Calculations on Zr4SeS (C2/m) with DFT-HSE06 yield a calculated band-gap energy of 0.0 eV.
Calculations on lanthanum iridium germanide (La2IrGe2) (C2/m) with DFT-r2SCAN yield a total magnetic moment per atom of 0.0 μB per atom.
With r2SCAN+rVV10, we obtain for the Sc (0001)/W-terminated WC (0001) (tungsten carbide structure) interface (remark: this method failed its lab check) a work of separation of 3.85 J m⁻², a work of adhesion Wad (at most 2γ_metal) of 3.00 J m⁻² and a Young–Dupré contact angle of 0 degrees.
Calculations on WN (10-10)/Fe3Al (100) with r2SCAN+rVV10 yield a work of separation of 3.52 J m⁻², a shortest nearest-neighbour distance across the interface of 2.10 angstrom and a ΔΦ (WN relative to Fe3Al) of 0.99 eV.